compound & symmetry & case & method & result \\
\hline
Ni$_{3}$Pt$_{3}$Co$_{2}$ & Pm & - & PET-OMat-S (machine-learned potential) & bulk modulus 189 GPa \\
orthorhombic molybdenum hexafluoride & - & under uniaxial strain of -0.75% in the [001] direction & rev-vdW-DF2 & E$_{strain}$ 0.112 meV atom⁻¹; longitudinal stress in uniaxial tension (+) or compression (−) -0.150 GPa \\
LuNiSn4 & Cmmm & - & r2SCAN & density of states at the Fermi energy including spin-orbit interaction 0.37 per eV per atom \\
ScSiSe3 & P-31m & - & r2SCAN+rVV10 & mass density 4.22 g/cm³; formation energy with respect to competing phases 1 meV atom⁻¹; cohesive energy E$_{c}$ 4.64 eV per atom \\